formula	symmetry	method	result
tetragonal MgSi₂Ta₂	P4/mbm	r2SCAN	conventional cell volume (10 atoms) 158.0 Å³
hexagonal Bi₂Lu₃PtTm₃	P6̄2m	r2SCAN	unit cell volume 238.9 Å³; number of formula units Z 1
triclinic InK₂Li₃O₄	P1̄	r2SCAN	conventional cell volume (Z = 2) 267.0 Å³; volume per atom 13.35 Å³
rhombohedral ordered CdS₀.₅Te₀.₅	R3m	PET-OMAD-S (machine-learned potential)	volume of the unit cell (hexagonal axes, 12 atoms) 350.9 Å³; volume per atom 29.24 Å³
monoclinic CrF₅Pd	C2/c	r²SCAN+U	unit-cell volume 365.4 Å³; number of atoms in the cell 28; volume per atom 13.05 Å³
cubic AgAl₃	Pm3̄m	LDA	conventional cell volume 64.03 Å³; number of atoms in the cell 4; volume per atom 16.01 Å³
rhombohedral Cl₆NaRe	R3̄	PET-OMat-S (machine-learned potential)	volume of the conventional unit cell (hexagonal axes) 752.4 Å³; number of atoms in the cell 24
orthorhombic Al₅PtTi₂	Cmmm	optB88-vdW	unit cell volume 246.6 Å³; number of atoms in the cell 16; volume per atom 15.41 Å³